DFT results

| Formula | Symmetry | Case | Method | Remark | Result |
|---|---|---|---|---|---|
| potassium beryllium oxide (K2BeO2) | No. 14 | - | DFT (r2SCAN) | - | ε_inf 2.58; ionic contribution to the dielectric constant 5.17; refractive index n 1.61; Δn 0.004; below-gap reflectance 0.054; electronic polarizability volume 6.54 Å³ per formula unit |
| barium molybdenum oxide (BaMo3O10) | No. 14 | C dopant on an O site (C_O), site 4e at 0.37 0.12 0.11 | r2SCAN with HSE06 band edges | - | no-phonon line energy for hole trapping by the defect in charge state -2 2.79 eV; Franck–Condon relaxation energy on hole trapping by the -2 charge state 0.88 eV; mean phonon energy Eph for capture of a hole by the -2 charge state 61 meV; lower limit on the Huang–Rhys factor for hole capture by a center of charge -2 14.5; classical barrier for nonradiative hole capture in charge state -2 1.04 eV; emission peak energy for radiative hole capture in charge state -2 1.91 eV |
| Co2Fe3P6TeO24 | No. 1 | - | r2SCAN+U | - | abs(m_spin) on Co (SOC) 2.67 Bohr magnetons; abs(m_spin) on Fe (SOC) 4.02 Bohr magnetons; total spin magnetic moment with spin-orbit coupling 2.00 μB per formula unit |
| Ba-Zn-In compound Ba3Zn2In4 | No. 12 | - | DFT (r2SCAN) | - | number of electrons in occupied 5p states per Ba atom 6.0; mean energy of the filled barium 5p states measured from the Fermi level -13.99 eV; number of electrons in occupied 3d states per Zn atom 10; mean energy of the filled zinc 3d states measured from the Fermi level -7.46 eV; number of electrons in occupied 5s states per In atom 1.4; mean energy of the filled indium 5s states measured from the Fermi level -5.34 eV |
| yttrium iron germanide (YFe2Ge2) | No. 139 | - | DFT (r2SCAN) | - | B0 113 GPa |
| Ti2S3Se | C2/m | on the lattice of Zr2S3Se | vdW-DF-C09 | - | calculated electronic band gap 0.41 eV |
| Ru-Pd-Ni compound Ru4Pd4Ni | No. 139 | - | PBEsol+DMFT | - | long-time d-shell moment in the paramagnet (maximum over sites) 0.284 Bohr magnetons; largest instantaneous d-electron local moment 1.617 Bohr magnetons; quasiparticle mass renormalisation 1.392 |
| Ga8N5P3 | P3m1 | - | DFT-LDA | doubtful: it includes the strain energy of another functional's geometry | formation energy per atom -0.42 eV/atom |
| TlC3ON3 | No. 15 | - | DFT (r2SCAN) | - | distance to the convex hull 579 meV atom⁻¹; crystal binding energy relative to isolated atoms 5.00 eV/atom; density ρ 3.88 g/cc; SOC-corrected formation energy 0.289 eV/atom |
| Ba-Pd-Cu compound Ba2PdCu3 | No. 69 | - | DFT (r2SCAN) | - | real part of the dielectric constant at a wavelength of 633 nm 0.89; optical dielectric constant (imaginary part, 633 nm) 12 |
| lutetium niobium vanadium oxide (Lu2NbVO8) | No. 5 | at 3 GPa | DFT (PBEsol) | - | strong-absorption onset (α = 10 μm⁻¹) 3.098 eV; 589 nm reflectivity 20.16 %; refractive index at a wavelength of 589 nm 2.630; imaginary refractive index (589 nm) 0.000; refractive index at a wavelength of 193 nm 2.252; imaginary refractive index (193 nm) 1.155 |
| AgSnO(PO4) | No. 15 | - | r2SCAN with HSE06 band edges | only lower bounds | p-type doping limit above the VBM -0.06 eV; n-type doping limit below the CBM 1.32 eV |